## Ag1 Br1 I1 Li1 (R3m)
MACE-MPA-0 (machine-learned potential) results
unit-cell volume (hexagonal axes, Z = 3): 317.6 Å³
volume per atom: 26.46 Å³

## Pt2 Si3 (R-3m)
DFT-r2SCAN results
unit-cell volume (hexagonal axes): 490.5 Å³
number of formula units Z: 6

## As1 Dy1 S1 Sb2 Se5 (P21/m)
r2SCAN+rVV10 results
unit-cell volume: 515.6 Å³
number of atoms in the cell: 20

## Al1 Cu1 Mg14 (P-6m2)
DFT-r2SCAN results
unit-cell volume: 336.0 Å³
number of atoms in the cell: 16